Calculated properties

Crystal & Symmetry & Method & NLO coefficient d_powder [pm/V] & Maximum second-order NLO coefficient d for co-polarized fundamental and SH waves [pm/V] & Miller coefficient [pm/V] \\
\hline
AgAlSiO4 & I-4, No. 82 & r2SCAN & 0.35 & 0.48 & 0.057 \\
Ti2RuPdSb2 & I-42d, No. 122 & r2SCAN & 21.9 & 29.9 & 0.004 \\
Mg2Mo3O8 & P63mc & r2SCAN & 14.0 & 28.0 & 0.061 \\
MgSb2F12 & C2, No. 5 & r2SCAN & 0.01 & 0.02 & 0.009 \\